Task: estimate the r2SCAN meta-GGA result for Pd₇Se₄ (#18).
Answer: intraband plasma energy at the r2SCAN level 2.31 eV, ρ(300 K) for 8 nm × 8 nm wire from r2SCAN 90.6 μΩ-cm, phonon contribution to the resistivity at 77 K (Ziman formula, r2SCAN meta-GGA) 17.71 μΩ-cm, electron transport lifetime τ_tr at 300 K (Drude model, r2SCAN) 9.9 fs, phonon-limited (1/ρ)(dρ/dT) at T = 300 K from r2SCAN 0.350 % per K and ratio of the resistivity along the least conductive direction to that along the most conductive 1.61